Simulation summary

G0W0 from r²SCAN run on titanium trialuminide [I4/mmm] finished: τ_e at 2 eV (G₀W₀) = 6.2 fs, G0W0 electron inelastic mean free path at 2 eV = 1.4 nm, G0W0 electron inelastic mean free path at 5 eV = 0.8 nm, inelastic lifetime τ of 2 eV holes in the G0W0 approximation = 6.1 fs, hot-hole inelastic mean free path λ_h at 2 eV from one-shot GW = 3.5 nm
G0W0 from r²SCAN run on Ca₆PdSi₂ [P6̄2m], start: r²SCAN finished: τ_e at 2 eV (G₀W₀) = 4.2 fs, G0W0 electron inelastic mean free path at 2 eV = 0.8 nm, inelastic lifetime τ of 2 eV holes in the G0W0 approximation = 2.0 fs, hot-hole inelastic mean free path λ_h at 2 eV from one-shot GW = 0.5 nm, G0W0 electron inelastic mean free path at 5 eV = 0.2 nm
G0W0 from r²SCAN run on Pt₂GaSn [P6₃/mmc], start: r²SCAN finished: τ_e at 2 eV (G₀W₀) = 9.8 fs, G0W0 electron inelastic mean free path at 2 eV = 8.1 nm, inelastic lifetime τ of 2 eV holes in the G0W0 approximation = 16.7 fs, hot-hole inelastic mean free path λ_h at 2 eV from one-shot GW = 5.6 nm, G0W0 electron inelastic mean free path at 5 eV = 2.1 nm
G0W0 from r²SCAN run on Nb2N3 [Pnma] finished: τ_e at 2 eV (G₀W₀) = 6.6 fs, G0W0 electron inelastic mean free path at 2 eV = 1.7 nm, G0W0 electron inelastic mean free path at 5 eV = 0.5 nm, inelastic lifetime τ of 2 eV holes in the G0W0 approximation = 9.1 fs, hot-hole inelastic mean free path λ_h at 2 eV from one-shot GW = 2.4 nm
G0W0 from r²SCAN run on AcPt₂Zn₄ [P4₂/mnm] finished: τ_e at 2 eV (G₀W₀) = 7.2 fs, G0W0 electron inelastic mean free path at 2 eV = 3.4 nm, G0W0 electron inelastic mean free path at 5 eV = 1.1 nm, inelastic lifetime τ of 2 eV holes in the G0W0 approximation = 8.6 fs, hot-hole inelastic mean free path λ_h at 2 eV from one-shot GW = 4.5 nm
G0W0 from r²SCAN run on In₃Te₂ [R3̄m] finished: τ_e at 2 eV (G₀W₀) = 10.9 fs, G0W0 electron inelastic mean free path at 2 eV = 9.6 nm, G0W0 electron inelastic mean free path at 5 eV = 2.3 nm, inelastic lifetime τ of 2 eV holes in the G0W0 approximation = 8.8 fs, hot-hole inelastic mean free path λ_h at 2 eV from one-shot GW = 5.2 nm
G0W0 from r²SCAN run on ordered Ti₂Ga₂.₅Al₀.₅ [P4/m] finished: τ_e at 2 eV (G₀W₀) = 4.9 fs, G0W0 electron inelastic mean free path at 2 eV = 1.1 nm, G0W0 electron inelastic mean free path at 5 eV = 0.63 nm, inelastic lifetime τ of 2 eV holes in the G0W0 approximation = 5.2 fs, hot-hole inelastic mean free path λ_h at 2 eV from one-shot GW = 1.9 nm
G0W0 from r²SCAN run on SnBi3As6 [R3m], start: r²SCAN finished: τ_e at 2 eV (G₀W₀) = 16.0 fs, G0W0 electron inelastic mean free path at 2 eV = 9.7 nm, inelastic lifetime τ of 2 eV holes in the G0W0 approximation = 8.6 fs, hot-hole inelastic mean free path λ_h at 2 eV from one-shot GW = 5.6 nm, G0W0 electron inelastic mean free path at 5 eV = 1.6 nm
G0W0 from r²SCAN run on SrPtCd₄ [P6̄m2] finished: τ_e at 2 eV (G₀W₀) = 8.09 fs, G0W0 electron inelastic mean free path at 2 eV = 6.6 nm, G0W0 electron inelastic mean free path at 5 eV = 1.4 nm, inelastic lifetime τ of 2 eV holes in the G0W0 approximation = 9.4 fs, hot-hole inelastic mean free path λ_h at 2 eV from one-shot GW = 2.7 nm
G0W0 from r²SCAN run on Mg₆Cd₃Tl [P2₁/m] finished: τ_e at 2 eV (G₀W₀) = 10.1 fs, G0W0 electron inelastic mean free path at 2 eV = 9.1 nm, G0W0 electron inelastic mean free path at 5 eV = 1.8 nm, inelastic lifetime τ of 2 eV holes in the G0W0 approximation = 8.4 fs, hot-hole inelastic mean free path λ_h at 2 eV from one-shot GW = 7.3 nm
G0W0 from r²SCAN run on thiospinel CuIr2S4 [Fd-3m] finished: τ_e at 2 eV (G₀W₀) = 10.1 fs, G0W0 electron inelastic mean free path at 2 eV = 4.1 nm, G0W0 electron inelastic mean free path at 5 eV = 2.6 nm, inelastic lifetime τ of 2 eV holes in the G0W0 approximation = 1.9 fs, hot-hole inelastic mean free path λ_h at 2 eV from one-shot GW = 0.3 nm
G0W0 from r²SCAN run on SrRh₄Sb₂ [P4₂/mnm] finished: τ_e at 2 eV (G₀W₀) = 4.8 fs, G0W0 electron inelastic mean free path at 2 eV = 2.3 nm, G0W0 electron inelastic mean free path at 5 eV = 1.19 nm, inelastic lifetime τ of 2 eV holes in the G0W0 approximation = 3.4 fs, hot-hole inelastic mean free path λ_h at 2 eV from one-shot GW = 0.6 nm